PBEsol run on Cd4SSe3 [R3m], under biaxial strain of +2% in the (0001) plane finished: V/N = 27.8 Å³/atom
r²SCAN+rVV10 run on Sc3IrO7 [C2221] finished: net magnetization = 0.00 Bohr magnetons per atom
r²SCAN+rVV10 with HSE06 band edges run on Pt(001)/ZrO2(−111) (baddeleyite structure) finished: barrier height Φ_Bn = 2.29 eV
r2SCAN run on Ta3AlB8 [P6/mmm] finished: V_zz(Al) = 0.86 ×10²¹ V/m², electric field gradient asymmetry η at the aluminum nucleus = 0.00, size of the Al NMR quadrupolar coupling C_Q = 3.06 MHz, highest ν_NQR(Al) = 0.919 MHz
HSE12s run on SnPtS4 [Imma] finished: calculated E_g = 1.67 eV
r2SCAN run on AgCd2GaS4 [Pmn21], at 300 kelvin finished: lattice thermal conductivity κ_L of an individual 100 nm crystallite along the a axis = 1.2 W/(m K), intragrain lattice thermal conductivity along b for a grain size of 100 nm = 1.0 W/(m K), lattice contribution to the thermal conductivity along c within one grain of size 100 nm = 1.1 W/(m K)
r²SCAN+rVV10 run on BiIn2SnSe4 [P2/m] finished: mean Bader effective charge Q_B of Bi = 1.00 e, mean Bader effective charge Q_B of In = 0.79 e, mean Bader effective charge Q_B of Sn = 0.91 e, mean Bader effective charge Q_B of Se = -0.87 e
r²SCAN+rVV10 run on NaLi2Tl3Br6 [C2/m] finished: V_zz(Na) = 0.36 ×10²¹ V/m², electric field gradient asymmetry η at the sodium nucleus = 0.07, size of the Na NMR quadrupolar coupling C_Q = 0.917 MHz, highest ν_NQR(Na) = 0.459 MHz, V_zz(Li) = -0.035 ×10²¹ V/m², electric field gradient asymmetry η at the lithium nucleus = 0.69
r²SCAN+rVV10 run on Ba2BiAlS5 [Cmc21] finished: size of the Al NMR quadrupolar coupling C_Q = 5.60 MHz, highest ν_NQR(Al) = 1.61 MHz
PBEsol run on BaHgPH [P4/nmm] finished: lowest optical-branch frequency at the BZ center (negative for an imaginary mode) = 46.91 cm-1
r²SCAN+rVV10 with HSE06 band edges run on Pm-3m LaAlO3(110) on Fd-3m La2Zr2O7(110) finished: valence band offset of the film with respect to the substrate = -0.03 eV, conduction band offset of the film with respect to the substrate = -0.71 eV
r2SCAN run on Nb3P6TeO24 [R3] finished: effective density of states for holes at T = 300 K = 6.2e+20 per cm³, energy offset ΔE to the next same-spin valence band = 2.58 eV, separation of the valence-band edges of the two spin channels = 2.66 eV
r2SCAN run on Ca5Rh2Ag2 [Cmce] finished: V/N = 25.4 Å³/atom
r²SCAN+U and HSE06 run on ZnMnFe4O8 [F-43m] finished: maximum polar-mode LO frequency ω_LO = 629 cm-1
r2SCAN run on VWSn [I4/mmm] finished: magnitude of the V spin magnetic moment with spin-orbit coupling = 0.86 μ_B, total spin magnetization with SOC = 0.84 μB per formula unit
r²SCAN+rVV10 run on LaPtI [P-3m1] finished: energy above the convex hull = 0.0 meV atom⁻¹, atomization energy per atom = 5.38 eV atom⁻¹, ρ_calc = 7.88 g/cm³, SOC-corrected formation energy = -1.414 eV atom⁻¹